Calculated properties

Q: What does HSE06 give for A15 trichromium silicide?
A: The spin magnetic moment of Cr is 3.28 μB.